Calculated properties

Task: estimate the r2SCAN+rVV10 result for Cmcm ScGe2(010) on Fdd2 Ag2O3(010).
Answer: shortest distance across the interface 1.82 Å and dipole potential step across the interface -2.23 eV

Q: What does r2SCAN+rVV10 give for Fm-3m VH2(111) on R-3 MgPSe3(0001)?
A: The shortest distance across the interface is 2.29 Å and the dipole potential step across the interface is -0.39 eV.

Task: estimate the r2SCAN+rVV10 result for tetragonal Ta3B2(100) grown on orthorhombic Zn2SnO4(001) [spinel (100)].
Answer: shortest distance across the interface 2.01 Å and dipole potential step across the interface 0.422 eV

Task: estimate the r2SCAN+rVV10 result for Pm-3m NdHg(100) on Pnma CaMnO3(010).
Answer: shortest distance across the interface 2.32 Å and dipole potential step across the interface -2.72 eV